Q: What does r2SCAN+U give for tetragonal NiCoMnF6 in P42nm?
A: The vib. entropy (50 K) is 12.6 J/(mol K), the vib. entropy (100 K) is 54.0 J/(mol K), the vib. entropy (200 K) is 143.1 J/(mol K), the vib. entropy (298 K) is 214.2 J/(mol K), the vib. entropy (600 K) is 358.2 J/(mol K) and the vib. entropy (1000 K) is 469.8 J/(mol K).

Task: estimate the r2SCAN meta-GGA result for tetragonal Ba2HfNbN4 in P4mm.
Answer: energy above the hull (EAH) 72 meV/atom, cohesive energy Ec 5.86 eV per atom, N(EF) 0.49 per eV per atom, unenhanced Sommerfeld coefficient γ 9.20 mJ/(mol K²), density 7.15 g cm⁻³ and spin-orbit-corrected formation energy per atom -1.354 eV per atom

Task: estimate the r2SCAN meta-GGA result for KNdPdO3 in C2/m.
Answer: constant-volume heat capacity at 50 K 28.2 J/(mol K), constant-volume heat capacity at 100 K 67.8 J/(mol K), constant-volume heat capacity at 200 K 109.2 J/(mol K), constant-volume heat capacity at 298 K 127.2 J/(mol K), constant-volume heat capacity at 600 K 142.8 J/(mol K) and constant-volume heat capacity at 1000 K 147.0 J/(mol K)

Task: estimate the r2SCAN meta-GGA result for monoclinic Ca3CuZn3 in C2/m.
Answer: energy above the hull (EAH) 11 meV/atom, cohesive energy Ec 2.31 eV per atom, N(EF) 0.64 per eV per atom, unenhanced Sommerfeld coefficient γ 10.57 mJ/(mol K²) and density 3.88 g cm⁻³

Q: What does r2SCAN meta-GGA give for Ni2CuGa in P4/mmm?
A: The energy above the hull (EAH) is 0.0 meV/atom, the cohesive energy Ec is 4.27 eV per atom, the N(EF) is 0.28 per eV per atom, the unenhanced Sommerfeld coefficient γ is 2.60 mJ/(mol K²) and the density is 9.20 g cm⁻³.

Task: estimate the r2SCAN meta-GGA result for tetragonal MgHfCu2 in P4/mmm.
Answer: energy above the hull (EAH) 65 meV/atom, cohesive energy Ec 4.05 eV per atom, N(EF) 0.46 per eV per atom, unenhanced Sommerfeld coefficient γ 4.32 mJ/(mol K²), density 8.44 g cm⁻³ and spin-orbit-corrected formation energy per atom -0.090 eV per atom

Task: estimate the r2SCAN meta-GGA result for tetragonal MgZnSi2P4 in I-4.
Answer: average atomic volume at 300 K 20.05 Å³/atom, density at 300 K 2.79 g cm⁻³, bulk modulus without zero-point or thermal effects 86 GPa, incompressibility at 0 K 84 GPa, incompressibility at 300 K 83 GPa and isobaric heat capacity at 300 K 167.2 J/(mol K)

Task: estimate the r2SCAN meta-GGA result for monoclinic NiB4 in Cm.
Answer: energy above the hull (EAH) 112 meV/atom, cohesive energy Ec 5.87 eV per atom, N(EF) 0.19 per eV per atom, unenhanced Sommerfeld coefficient γ 2.30 mJ/(mol K²) and density 4.49 g cm⁻³